Formula & Space group & Functional & Result \\
\hline
monoclinic TlP$_{3}$O$_{9}$ & Cc & r2SCAN & field gradient Vzz (Tl) 7.83 ×10²¹ V/m²; field gradient's asymmetry (Tl) 0.84 \\
tetragonal Ba$_{2}$MgPd$_{3}$As$_{4}$ & P$\bar{4}$m2 & r2SCAN & field gradient Vzz (Ba) -2.62 ×10²¹ V/m²; field gradient's asymmetry (Ba) 0.87; quadrupole coupling size (Ba) 15.0 MHz; highest NQR line (Ba) 8.38 MHz; field gradient Vzz (Mg) 0.19 ×10²¹ V/m²; field gradient's asymmetry (Mg) 0.00 \\
NiCuBi & P4/nmm & r2SCAN & field gradient Vzz (Ni) 1.79 ×10²¹ V/m²; field gradient's asymmetry (Ni) 0.00; quadrupole coupling size (Ni) 7.02 MHz; highest NQR line (Ni) 3.51 MHz; field gradient Vzz (Cu) -0.07 ×10²¹ V/m²; field gradient's asymmetry (Cu) 0.00 \\
MgIrGe & P4/nmm & r2SCAN & field gradient Vzz (Mg) -1.49 ×10²¹ V/m²; field gradient's asymmetry (Mg) 0.00; quadrupole coupling size (Mg) 7.18 MHz; highest NQR line (Mg) 2.15 MHz; field gradient Vzz (Ge) -6.78 ×10²¹ V/m²; field gradient's asymmetry (Ge) 0.00 \\
rhombohedral Ba$_{3}$Y$_{3}$MgSe$_{8}$ & R$\bar{3}$m & r2SCAN+rVV10 & field gradient Vzz (Mg) 0.09 ×10²¹ V/m²; field gradient's asymmetry (Mg) 0.00; quadrupole coupling size (Mg) 0.455 MHz; highest NQR line (Mg) 0.136 MHz \\
hexagonal Y$_{6}$Ag$_{2}$Ge & P$\bar{6}$2m & r2SCAN & field gradient Vzz (Ag) 2.49 ×10²¹ V/m²; field gradient's asymmetry (Ag) 0.00; field gradient Vzz (Ge) -6.70 ×10²¹ V/m²; field gradient's asymmetry (Ge) 0.00; quadrupole coupling size (Ge) 31.8 MHz; highest NQR line (Ge) 5.30 MHz \\
tetragonal Ti$_{2}$FePd$_{9}$ & P4/mmm & r2SCAN & field gradient Vzz (Ti) 0.03 ×10²¹ V/m²; field gradient Vzz (Fe) -0.17 ×10²¹ V/m²; field gradient's asymmetry (Fe) 0.38 \\
Ag2Ni2RhO6 & C2/m & r2SCAN+U & field gradient Vzz (Ag) -17.6 ×10²¹ V/m²; field gradient's asymmetry (Ag) 0.04; field gradient Vzz (Ni) -1.69 ×10²¹ V/m²; field gradient's asymmetry (Ni) 0.57; quadrupole coupling size (Ni) 6.61 MHz; highest NQR line (Ni) 3.48 MHz \\
trigonal RbMgAsCl$_{6}$ & P312 & r2SCAN+rVV10 & field gradient Vzz (Cl) 11.6 ×10²¹ V/m²; field gradient's asymmetry (Cl) 0.62; quadrupole coupling size (Cl) 22.9 MHz; highest NQR line (Cl) 12.2 MHz \\
Cs2Li2ZnF6 & R-3m & r2SCAN & field gradient Vzz (F) 5.43 ×10²¹ V/m²; field gradient's asymmetry (F) 0.24 \\
monoclinic Mg$_{2}$Ag$_{2}$Au & C2/m & r2SCAN & field gradient Vzz (Mg) 0.55 ×10²¹ V/m²; field gradient's asymmetry (Mg) 0.14; quadrupole coupling size (Mg) 2.66 MHz; highest NQR line (Mg) 0.795 MHz; field gradient Vzz (Ag) -2.70 ×10²¹ V/m²; field gradient's asymmetry (Ag) 0.09 \\
trigonal Fr$_{3}$La(AsO$_{4}$)$_{2}$ & P$\bar{3}$m1 & r2SCAN & field gradient Vzz (La) 7.20 ×10²¹ V/m²; field gradient's asymmetry (La) 0.00; quadrupole coupling size (La) 35.9 MHz; highest NQR line (La) 7.69 MHz; field gradient Vzz (As) -5.26 ×10²¹ V/m²; field gradient's asymmetry (As) 0.00 \\
cubic Ba$_{4}$Pa$_{3}$VO$_{12}$ & Im$\bar{3}$m & r2SCAN & field gradient Vzz (Ba) -5.87 ×10²¹ V/m²; field gradient's asymmetry (Ba) 0.00; quadrupole coupling size (Ba) 33.5 MHz; highest NQR line (Ba) 16.7 MHz; field gradient Vzz (V) 0.00 ×10²¹ V/m² \\
monoclinic NaCrTi$_{2}$O$_{6}$ & C2/c & r2SCAN+U & field gradient Vzz (Na) -1.41 ×10²¹ V/m²; field gradient's asymmetry (Na) 0.85; quadrupole coupling size (Na) 3.55 MHz; highest NQR line (Na) 1.97 MHz; field gradient Vzz (Cr) 0.70 ×10²¹ V/m²; field gradient's asymmetry (Cr) 0.70 \\
tetragonal Y$_{2}$CuAu$_{4}$Al$_{3}$ & P$\bar{4}$m2 & r2SCAN & field gradient Vzz (Y) 2.85 ×10²¹ V/m²; field gradient's asymmetry (Y) 0.14; field gradient Vzz (Cu) 0.68 ×10²¹ V/m²; field gradient's asymmetry (Cu) 0.00; quadrupole coupling size (Cu) 3.60 MHz; highest NQR line (Cu) 1.80 MHz \\
monoclinic Na$_{2}$In$_{3}$GaBr$_{6}$ & C2/m & r2SCAN+rVV10 & field gradient Vzz (Na) -0.22 ×10²¹ V/m²; field gradient's asymmetry (Na) 0.54; quadrupole coupling size (Na) 0.560 MHz; highest NQR line (Na) 0.293 MHz; field gradient Vzz (Ga) 1.74 ×10²¹ V/m²; field gradient's asymmetry (Ga) 0.04 \\
tetragonal Sc$_{2}$ZrGaN & P4/mmm & r2SCAN & field gradient Vzz (N) -0.50 ×10²¹ V/m²; field gradient's asymmetry (N) 0.00; quadrupole coupling size (N) 0.249 MHz; highest NQR line (N) 0.187 MHz \\
tetragonal MgAg$_{2}$Al & P4/mmm & r2SCAN & field gradient Vzz (Mg) 0.29 ×10²¹ V/m²; field gradient's asymmetry (Mg) 0.00; quadrupole coupling size (Mg) 1.39 MHz; highest NQR line (Mg) 0.417 MHz; field gradient Vzz (Ag) -0.04 ×10²¹ V/m²; field gradient Vzz (Al) -0.43 ×10²¹ V/m² \\
tetragonal Sr$_{2}$RhIr$_{3}$As$_{4}$ & P$\bar{4}$m2 & r2SCAN & field gradient Vzz (Sr) -0.61 ×10²¹ V/m²; field gradient's asymmetry (Sr) 0.48; quadrupole coupling size (Sr) 4.53 MHz; highest NQR line (Sr) 0.741 MHz; field gradient's asymmetry (Rh) 0.00 \\
monoclinic Ag$_{6}$ZnAl$_{3}$ & P2$_{1}$/m & r2SCAN & field gradient Vzz (Zn) 0.67 ×10²¹ V/m²; field gradient's asymmetry (Zn) 0.37; quadrupole coupling size (Zn) 1.96 MHz; highest NQR line (Zn) 0.574 MHz \\
orthorhombic Cs$_{2}$LiAsO$_{4}$ & Cmc2$_{1}$ & r2SCAN & field gradient Vzz (Li) 0.159 ×10²¹ V/m²; field gradient's asymmetry (Li) 0.57; quadrupole coupling size (Li) 0.153 MHz; highest NQR line (Li) 0.081 MHz; field gradient Vzz (As) 1.54 ×10²¹ V/m²; field gradient's asymmetry (As) 0.44 \\
monoclinic PbGaIBr$_{4}$ & C2/m & r2SCAN+rVV10 & field gradient Vzz (I) -31.5 ×10²¹ V/m²; field gradient's asymmetry (I) 0.45; quadrupole coupling size (I) 525 MHz; highest NQR line (I) 152 MHz \\
triclinic TlAg$_{2}$AuBr$_{6}$ & P1 & r2SCAN+rVV10 & field gradient Vzz (Tl) 9.46 ×10²¹ V/m²; field gradient's asymmetry (Tl) 0.81 \\
orthorhombic La$_{2}$YBi$_{3}$ & Immm & r2SCAN+rVV10 & field gradient Vzz (La) -0.92 ×10²¹ V/m²; field gradient's asymmetry (La) 0.35; quadrupole coupling size (La) 4.61 MHz; highest NQR line (La) 0.975 MHz; field gradient Vzz (Y) 1.81 ×10²¹ V/m²; field gradient's asymmetry (Y) 0.08 \\